Computed values

Within r2SCAN, BaTi₂O₅ (barium dititanate) [C2] is found to have a shear modulus of 70.5 GPa, a Young's modulus of 180 GPa, a Poisson ratio of 0.27, a density of 5.09 g/cm³, a hydrostatic bulk modulus of 129 GPa and a universal anisotropy index of 0.64. As measured, it has a density of 5.2 g/cm³ (monoclinic, single crystal). Within r2SCAN, Lu₃CuO₆ [P1̄] is found to have an elastic constant (C44) of 74.4 GPa, an elastic constant (C55) of 96.3 GPa, an elastic constant (C66) of 51.4 GPa, an elastic constant (C14) of 5.4 GPa, an elastic constant (C15) of -9.2 GPa and an elastic constant (C16) of -8.2 GPa.